r²SCAN with spin–orbit coupling gives Mn5NiRh4 (P4/mmm) a magnetic anisotropy energy of 0.019 meV per magnetic atom, a magnetic hardness parameter of 0.22 and a spin magnetisation of 1.85 T.
r²SCAN with spin–orbit coupling predicts that FePd2Pt (P4/mmm) has a magnetic anisotropy energy of -0.21 meV per magnetic atom and a spin magnetisation of 0.81 T.